Calculations on AgBiSnSe4 (space group Imma) with r²SCAN+rVV10 yield an E above hull of 39 meV per atom, a cohesive energy E$_c$ of 3.20 eV/atom, a N(E$_F$) of 0.04 per eV per atom, a γ$_{band}$ of 0.70 mJ/(mol K²), a volumetric mass density of 6.45 g/cc and a formation enthalpy with spin-orbit coupling of -0.295 eV/atom.
With PBEsol+DMFT, we obtain for Ni5Al3 (space group Cmmm) an electronic specific-heat coefficient γ of 12.432 mJ/(mol K²).
With r²SCAN+U, we obtain for Ra$_2$YCr$_3$O$_8$ (space group P4/mmm) an E above hull of 94 meV per atom, a N(E$_F$) of 0.12 per eV per atom, a γ$_{band}$ of 4.1 mJ/(mol K²), a volumetric mass density of 7.51 g/cc and a formation enthalpy with spin-orbit coupling of -2.711 eV/atom.
Calculations on Lu$_3$NbN$_4$ (space group Cmmm) with PBEsol+DMFT yield an electronic specific-heat coefficient γ of 4.648 mJ/(mol K²).
Calculations on LaMg$_2$ (space group P6$_3$/mmc) with DFT (r2SCAN) yield a superconducting pairing gap of 0.53 meV, a relative spread of the superconducting gap of 23 %, a λ$_L$ of 110 nm, a coherence length of 56 nm, an electronic specific heat coefficient γ including electron-phonon enhancement of 13 mJ/(K² mol of formula units) and a sum of the spin-up and spin-down DOS at the Fermi energy of 0.99 per eV per atom. Measurements on LaMg2 (Fd-3m) find a Sommerfeld coefficient of 12.69 mJ/(mol K²).
Calculations on Cu5O8 (space group F-43m) with PBEsol+DMFT yield an electronic specific-heat coefficient γ of 59.40 mJ/(mol K²).
With DFT (r2SCAN), we obtain for orthorhombic Ca2Si (space group Pnma) an entropy of lattice vibrations at 50 K of 8.1 J/(mol K), an entropy of lattice vibrations at 100 K of 30.3 J/(mol K), an entropy of lattice vibrations at 200 K of 69.9 J/(mol K), an entropy of lattice vibrations at 298 K of 96.9 J/(mol K), an entropy of lattice vibrations at 600 K of 147.6 J/(mol K) and an entropy of lattice vibrations at 1000 K of 185.4 J/(mol K).
Calculations on Co$_5$B$_{16}$ (space group Pmma) with DFT (r2SCAN) yield an E above hull of 30 meV per atom, a cohesive energy E$_c$ of 5.95 eV/atom, a N(E$_F$) of 0.20 per eV per atom, a γ$_{band}$ of 10.1 mJ/(mol K²) and a volumetric mass density of 5.17 g/cc.
With r²SCAN+rVV10, we obtain for Mg(H$_2$PO$_4$)$_2$·2H$_2$O (space group P2$_1$/c) a C$_V$ at 50 K of 38 J/(mol K), a C$_V$ at 100 K of 97 J/(mol K), a C$_V$ at 200 K of 189 J/(mol K), a C$_V$ at 298 K of 256 J/(mol K), a C$_V$ at 600 K of 370 J/(mol K) and a C$_V$ at 1000 K of 433 J/(mol K).
Calculations on Hf3Ru2Zn (space group P4/mmm) with DFT (r2SCAN) yield an E above hull of 13 meV per atom, a cohesive energy E$_c$ of 6.17 eV/atom, a N(E$_F$) of 0.14 per eV per atom, a γ$_{band}$ of 1.98 mJ/(mol K²), a volumetric mass density of 12.97 g/cc and a formation enthalpy with spin-orbit coupling of -0.653 eV/atom.
With DFT (r2SCAN), we obtain for SrNi$_6$Ga$_4$ (space group P$\bar{6}$m2) an E above hull of 73 meV per atom, a cohesive energy E$_c$ of 4.05 eV/atom, a N(E$_F$) of 0.54 per eV per atom, a γ$_{band}$ of 14.1 mJ/(mol K²) and a volumetric mass density of 7.73 g/cc.
With DFT (r2SCAN), we obtain for MgPtAl$_3$ (space group P2$_1$/m) an E above hull of 66 meV per atom, a cohesive energy E$_c$ of 4.19 eV/atom, a N(E$_F$) of 0.37 per eV per atom, a γ$_{band}$ of 4.35 mJ/(mol K²), a volumetric mass density of 5.64 g/cc and a formation enthalpy with spin-orbit coupling of -0.556 eV/atom.
With DFT (r2SCAN), we obtain for Nb$_3$B$_2$ (space group P4/mbm) an entropy of lattice vibrations at 50 K of 2.0 J/(mol K), an entropy of lattice vibrations at 100 K of 16.0 J/(mol K), an entropy of lattice vibrations at 200 K of 55.5 J/(mol K), an entropy of lattice vibrations at 298 K of 90.5 J/(mol K), an entropy of lattice vibrations at 600 K of 167.0 J/(mol K) and an entropy of lattice vibrations at 1000 K of 228.0 J/(mol K).
With DFT (r2SCAN), we obtain for Y$_4$Pt$_2$Ga$_5$ (space group P2/m) an E above hull of 170 meV per atom, a cohesive energy E$_c$ of 4.66 eV/atom, a N(E$_F$) of 0.52 per eV per atom, a γ$_{band}$ of 13.5 mJ/(mol K²), a volumetric mass density of 7.75 g/cc and a formation enthalpy with spin-orbit coupling of -0.828 eV/atom.
Calculations on CaCo$_3$Si$_7$ (space group R$\bar{3}$c) with DFT (r2SCAN) yield an E above hull of 95 meV per atom, a cohesive energy E$_c$ of 4.79 eV/atom, a N(E$_F$) of 0.24 per eV per atom, a γ$_{band}$ of 6.2 mJ/(mol K²) and a volumetric mass density of 4.73 g/cc.
Calculations on BaMgAu2Ga (space group I-4m2) with DFT (r2SCAN) yield an E above hull of 47 meV per atom, a cohesive energy E$_c$ of 3.33 eV/atom, a N(E$_F$) of 0.47 per eV per atom, a γ$_{band}$ of 5.55 mJ/(mol K²), a volumetric mass density of 8.65 g/cc and a formation enthalpy with spin-orbit coupling of -0.655 eV/atom.
With r²SCAN+rVV10, we obtain for ordered Mg$_{0.8}$Cd$_{0.2}$Se (space group P3m1) an entropy of lattice vibrations at 50 K of 10.4 J/(mol K), an entropy of lattice vibrations at 100 K of 26.0 J/(mol K), an entropy of lattice vibrations at 200 K of 51.6 J/(mol K), an entropy of lattice vibrations at 298 K of 69.4 J/(mol K), an entropy of lattice vibrations at 600 K of 102.8 J/(mol K) and an entropy of lattice vibrations at 1000 K of 128.0 J/(mol K).
With DFT (r2SCAN), we obtain for ordered Ba$_{0.5}$Sr$_{0.5}$NiP (space group P$\bar{3}$m1) an E above hull of 109 meV per atom, a cohesive energy E$_c$ of 4.22 eV/atom, a N(E$_F$) of 0.70 per eV per atom, a γ$_{band}$ of 4.92 mJ/(mol K²) and a volumetric mass density of 5.35 g/cc.
With DFT (r2SCAN), we obtain for CaSn$_2$F$_6$ (space group C2/c) an entropy of lattice vibrations at 50 K of 30.6 J/(mol K), an entropy of lattice vibrations at 100 K of 85.5 J/(mol K), an entropy of lattice vibrations at 200 K of 188.1 J/(mol K), an entropy of lattice vibrations at 298 K of 263.7 J/(mol K), an entropy of lattice vibrations at 600 K of 411.3 J/(mol K) and an entropy of lattice vibrations at 1000 K of 523.8 J/(mol K).
Calculations on Sr2Ni2As2N (space group P-1) with PBEsol+DMFT yield an electronic specific-heat coefficient γ of 10.997 mJ/(mol K²).
Calculations on Co$_5$Al (space group P$\bar{6}$2m) (under 8 GPa pressure) with PBEsol+DMFT yield an electronic specific-heat coefficient γ of 55.266 mJ/(mol K²).
Calculations on Y$_4$Ni$_3$Rh (space group Pmm2) with DFT (r2SCAN) yield an E above hull of 9 meV per atom, a cohesive energy E$_c$ of 4.97 eV/atom, a N(E$_F$) of 0.70 per eV per atom, a γ$_{band}$ of 13.20 mJ/(mol K²) and a volumetric mass density of 6.45 g/cc.
Calculations on Fe$_6$Ge$_2$Si (space group P$\bar{6}$2m) with r²SCAN+DMFT at 600 K with a fixed double counting yield a proportion of states on the magnetic ions at the poorer edge of the DMFT band gap, defined as 0 if the gap is absent or set by a broad band of 0.00 % and an electronic heat capacity coefficient by DMFT of 201.6 mJ/(mol K²).
With PBEsol+DMFT, we obtain for the samarium nickel antimonide SmNi₂Sb₂ (space group I4/mmm) (remark: not the ground state) an electronic specific-heat coefficient γ of 4.780 mJ/(mol K²).